Simulation summary

According to G0W0+BSE, MgPtO<sub>3</sub> (P6<sub>3</sub>22) has a first bright exciton energy E<sub>X</sub> of 3.488 eV.
According to r2SCAN, InAl(BO<sub>3</sub>)<sub>2</sub> (R-3) has a bulk modulus B<sub>0</sub> of 199 GPa.
At the HSE06 + SOC level, electrons in ZnPtO3 (R-3) shows a peak thermoelectric power factor per relaxation time at 300 K of 23 ×10¹⁰ W/(m K² s), a peak thermoelectric power factor per relaxation time at 600 K of 44 ×10¹⁰ W/(m K² s) and a peak thermoelectric power factor per relaxation time at 900 K of 56 ×10¹⁰ W/(m K² s).
At the r2SCAN level, Ti<sub>6</sub>Rh<sub>7</sub>Al<sub>16</sub> (Fm-3m) shows a magnetization of 0.019 T and a P(E<sub>F</sub>) of -8 %.
At the PET-OMat-S (machine-learned potential) level, Ti<sub>2</sub>Bi (I4/mmm) shows a lowest optical phonon frequency at Γ (imaginary shown as negative) of 65.32 cm-1.
According to r2SCAN, Yb<sub>2</sub>FeS<sub>4</sub> (Fd-3m) has a Fe-site V<sub>zz</sub> of 0.00 ×10²¹ V/m², a S-site V<sub>zz</sub> of 5.56 ×10²¹ V/m², a (V<sub>xx</sub> − V<sub>yy</sub>)/V<sub>zz</sub> at the S site of 0.00, a S NQCC (absolute value) of 9.34 MHz and a maximum sulfur nuclear quadrupole resonance (NQR) frequency of 4.67 MHz.
According to r2SCAN, Ti<sub>6</sub>BSb<sub>2</sub> (P-62m) has a bulk modulus B<sub>0</sub> of 132 GPa.
According to r2SCAN, Zr<sub>5</sub>Al<sub>2</sub>C<sub>3</sub> (R-3m) has a ρ<sub>calc</sub> of 5.48 g cm⁻³, an energy above the convex hull of competing phases of 30 meV per atom, a cohesive energy (E<sub>coh</sub>) of 6.66 eV per atom and an electronic density of states at the Fermi level N(E<sub>F</sub>) of 0.26 per eV per atom.
At the r2SCAN level, K<sub>6</sub>O(AsO<sub>4</sub>)Cl (F-43m) shows a density of states effective mass for electrons of 0.49 m0, an effective conduction band density of states (300 K) of 8.7e+18 cm^-3, a spacing of the two lowest CBs of 2.04 eV and an energy separation ΔE to the next valence band of 0.00 eV.
At the HSE06 level, N on S's site in CuZn2AlS4 (I-42m) (remark: further charges may be stable) shows an acceptor ionization energy (1-/0) of 0.63 eV and an E<sub>c</sub> − ε(1-/0) of 2.45 eV.
According to r2SCAN, Cu<sub>4</sub>Zn<sub>3</sub>Al<sub>2</sub> (P-3m1) has a Cu 3d partial density of states at the Fermi level per eV per Cu atom of 0.041, a Zn 3d partial density of states at the Fermi level per eV per Zn atom of 0.006 and an Al 3p partial density of states at the Fermi level per eV per Al atom of 0.25.
According to HISS, In<sub>5</sub>GaAs<sub>4</sub>Sb<sub>2</sub> (C222) has a m<sub>e</sub>* of 0.04 m0.
According to r2SCAN+rVV10, alpha-lanthanum sesquisulfide has a hydrostatic pressure coefficient of the energy gap of -30.8 meV/GPa, a calculated band gap volume deformation potential of 2.36 eV, a calculated logarithmic volume derivative of the minimum direct bandgap of 2.36 eV and an inverse volume compressibility of 76.4 GPa.
At the PBEsol level, MgZrCo<sub>2</sub> (Fm-3m) (+3% isotropic strain within the (110) plane) shows a DOS within ~0.2 eV of E<sub>F</sub> of 0.443 states/eV per atom, a mean Fermi velocity ⟨v<sub>F</sub>⟩ of 3.178 10⁵ m/s, a strain energy per atom of 18.79 meV per atom and a half-trace of the in-plane stress tensor (compression negative) of 6.763 GPa.
According to r2SCAN+rVV10, W<sub>2</sub>Te<sub>3</sub>Se (P-6m2) has a distance to the convex hull of 49 meV per atom, a cohesive energy (E<sub>coh</sub>) of 4.69 eV per atom, a ρ<sub>calc</sub> of 9.44 g cm⁻³ and a spin-orbit-corrected formation energy per atom of -0.162 eV per atom.
According to r2SCAN, 3R-calcium disilicide (R-3m) has an optical absorption per unit volume of a small spherical particle in water between 400 and 700 nm of 7.7 μm²/μm³ and an optical absorption per unit volume of a small spherical particle in water between 700 and 1350 nm of 2.1 μm²/μm³.